DFT results

Crystal; Space group; Functional; Result; measured
Na2ZnSiO4; Pna2_1; r²SCAN; "E_above_hull 0.0 meV atom⁻¹; cohesive energy 4.80 eV per atom; D_calc 3.37 g/cc"; Na2ZnSiO4 (Pc): density = 3.4 g/cm³ (single crystal)
CaPtAuAl5; Imm2; r²SCAN; "Pt 5d PDOS per atom integrated over occupied states 9.1; barycentre of the filled part of the Pt 5d band referenced to the Fermi energy -4.54 eV; Au 5d PDOS per atom integrated over occupied states 9.5; barycentre of the filled part of the Au 5d band referenced to the Fermi energy -6.24 eV; Al 3p PDOS per atom integrated over occupied states 2.3; barycentre of the filled part of the Al 3p band referenced to the Fermi energy -3.83 eV"; -